HSE06 predicts that Si incorporated on the Zr sublattice in monoclinic O2Zr (remark: some electrons of Si_Zr(-2) may be the host's own) has a net spin moment (charge -2) of 0 μB.

HSE06 predicts that the vacancy-Ca pair (V_O–Ca_Al) in sapphire (Al2O3) has a net spin moment (charge +2) of 1 μB, a net spin moment (charge +1) of 0 μB, a net spin moment (charge 0) of 1 μB and a net spin moment (charge -1) of 0 μB.